1. Na3AgCu2O6 in C2/m: r²SCAN+rVV10 total magnetic moment 0.00 μB per formula unit
2. cubic Al3IrMo in No. 198: DFT-r2SCAN magnetic moment per formula unit 0.00 μB
3. monoclinic Nb3O19P3Ti2 in No. 13: DFT-r2SCAN magnetic moment per formula unit 0.00 μB
4. tetragonal Ca3N4Zn in No. 123: DFT-r2SCAN total magnetic moment 0.00 μB/formula unit
5. Sr2GdRuO6 in P21/c: PBE+U total magnetic moment 0.00 μB per formula unit
6. cubic C6Cs2GdMnN6 in No. 225: DFT-r2SCAN total magnetic moment per formula unit 7.00 μB
7. monoclinic Ag2Co3Ir in No. 10: LAK (remark: another spin order may be lower) magnetic moment per formula unit 7.12 μB
8. orthorhombic O4Pb2Ti in No. 44: r²SCAN+rVV10 total magnetic moment 0.00 μB per formula unit
9. hexagonal CoPd in No. 187: DFT-PBEsol total spin moment 2.28 μB per formula unit
10. bavsiite (BaO7Si2V): r²SCAN+U total magnetic moment 0.00 μB/formula unit
11. monoclinic CuGdKO3 in No. 12: DFT-r2SCAN magnetic moment 0.00 μB per formula unit
12. trigonal C5CrNbSi3 in No. 156: vdW-DF-C09 (remark: another spin order may be lower) total spin moment 1.38 μB/formula unit
13. hexagonal AsCu3Te4 in No. 186: DFT-r2SCAN net moment per formula unit 0.00 μB
14. Fe5GaAl2 in I4/mmm: TM (remark: other calculations of this phase find no net moment) total magnetic moment 4.28 μB per formula unit
15. cubic Ba4O19Pt6 in No. 197: DFT-r2SCAN net moment 0.00 μB/formula unit
16. V4CoOs3 in Im-3m: DFT (LDA) (remark: another spin order may be lower) magnetic moment 2.27 μB per formula unit
17. triclinic BLiO6Si2 in No. 1: DFT-r2SCAN magnetic moment per formula unit 0.00 μB
18. orthorhombic AsCuTe in No. 60: DFT-r2SCAN magnetic moment 0.00 μB/formula unit
19. θ-Fe4Al13 in C2/m: rev-vdW-DF2 total magnetic moment per formula unit 0.00 μB
20. monoclinic F11MnTlZr2 in No. 12: DFT-r2SCAN (remark: another spin order may be lower) net magnetic moment 5.00 μB/formula unit
21. Lu2MgBi3 in P63/mcm: DFT-r2SCAN total magnetic moment 0.00 μB per formula unit
22. orthorhombic AgCoCuIr in No. 25: DFT-PBEsol (remark: another spin order may be lower) magnetic moment 1.97 μB/formula unit
23. monoclinic Ge5Te6 in No. 12: DFT-r2SCAN net magnetisation per formula unit 0.00 Bohr magnetons
24. calcite-type BGaO3 in No. 167: DFT-r2SCAN magnetic moment 0.00 μB/formula unit
25. tetragonal In2PRe8 in No. 123: DFT-r2SCAN net magnetic moment 0.00 μB/formula unit
26. tetragonal Ge4La2Ni3Pt in No. 115: DFT-r2SCAN magnetic moment 0.9 μB per formula unit
27. monoclinic BaMo3O10 in No. 14: DFT-HSE06 total spin moment 0.00 μB/formula unit
28. tetragonal AlCsS4Si in No. 82: r²SCAN+rVV10 net magnetic moment 0.00 μB/formula unit
29. orthorhombic As2CaFeLi in No. 66: DFT-r2SCAN magnetic moment 0.00 μB/formula unit
30. CsF2 in Pa-3: DFT-r2SCAN magnetic moment per formula unit 1.00 μB
31. tetragonal F6In2MoNa in No. 123: DFT-r2SCAN (remark: another spin order may be lower) magnetic moment per formula unit 3.0 μB
32. rhombohedral LaNiO3: r²SCAN+U total spin moment per formula unit 1.0 μB